First-principles data

crystal, space group, case, functional, result
TiTaSi₄, F222, "neutral Ti on the Si site (10-fold site), 36-atom cell", r2SCAN meta-GGA, density of states within about 0.4 eV of the Fermi level 0.302 states/eV per atom
Al, I4/mmm, "Ir at a substitutional site, 1.56% Ir", vdW-DF-cx, density of states within about 0.4 eV of the Fermi level 0.379 states/eV per atom
Nb₃Cr₃C₂N₄, P3m1, -, PBEsol+SOC, "density of states within about 0.4 eV of the Fermi level 0.580 states/eV per atom; largest spin moment on one atom 2.602 μB; largest orbital moment on one atom, in size 0.030 μB"
HfTa₇C₈, P2/m, "neutral Ta vacancy (site 2 of 5), 32-atom cell", HSE06 hybrid DFT, density of states within about 0.4 eV of the Fermi level 0.218 states/eV per atom
Mn₂Fe₃Co, P3m1, "substitutional Ni impurity at the Co site, 1 in 6", HSE06 hybrid DFT, density of states within about 0.4 eV of the Fermi level 0.217 states/eV per atom; spin polarisation near the Fermi level -18.87 %; net spin moment of the cell 102.9 μB; largest spin moment on one atom 3.632 μB
GaBiS, C2/m, -, rVV10, density of states within about 0.4 eV of the Fermi level 0.083 states/eV per atom; highest zone-centre vibration of the computed cell 276.2 cm⁻¹
Sc₄As₃Te, P6₃/mmc, "substitutional Pb impurity at the As site (site 1 of 2), 1 in 18", DFT (PBEsol), density of states within about 0.4 eV of the Fermi level 0.294 states/eV per atom
VHf₄TaC₆, P1, "neutral vanadium on the Hf site (site 3 of 4), 36-atom cell", r2SCAN meta-GGA, density of states within about 0.4 eV of the Fermi level 0.324 states/eV per atom
Nb₂Fe₃Co, P6₃/mmc, at 8 GPa, GAM, density of states within about 0.4 eV of the Fermi level 1.195 states/eV per atom; spin polarisation near the Fermi level 0.01 %; largest spin moment on one atom 2.485 μB
FeNiGe, P-62m, -, DFT (PBEsol), density of states within about 0.4 eV of the Fermi level 0.854 states/eV per atom; spin polarisation near the Fermi level -67.47 %; largest spin moment on one atom 2.172 μB
SrY2Al9, R-3m, -, DFT-LDA, density of states within about 0.4 eV of the Fermi level 0.448 states/eV per atom
Ru₃Ni₂Al₅, P2/m, -, DFT-LDA, density of states within about 0.4 eV of the Fermi level 0.311 states/eV per atom